Simulation summary

Within r2SCAN+U+rVV10, Cs2TlMoBr6 [Fm-3m] is found to have a mean Bader basin volume (Cs) of 42.7 Å³, a mean Bader basin volume (Tl) of 28.1 Å³, a mean Bader basin volume (Mo) of 15.2 Å³ and a mean Bader basin volume (Br) of 39.8 Å³.
Ca2LuSe3 [P-3m1] was studied in r2SCAN, where its resistivity times mean free path along worst axis equals 107 ×10⁻¹⁶ Ω m².
Hole-type charge carriers in SrAu2GeSe4 [I222, no. 23] was studied in HSE06 with spin–orbit coupling, where its highest power factor over relaxation time (300 K) equals 3.6 ×10¹⁰ W/(m K² s), its highest power factor over relaxation time (600 K) equals 9.3 ×10¹⁰ W/(m K² s) and its highest power factor over relaxation time (900 K) equals 16 ×10¹⁰ W/(m K² s).
Within RPA+ on HSE06's orbitals, Na migration by the vacancy mechanism in NaH (rock-salt, charge -1) is found to have a migration barrier (one hop, over the shortest distance, 3.39 Å) of 0.48 eV.